Formula  Space group  Functional  Cell volume V [Å³]  Number of atoms in the cell  Volume per atom [Å³]
La$_3$ThNb$_8$Al$_{16}$  No. 139  r2SCAN meta-GGA  1084  56  19.36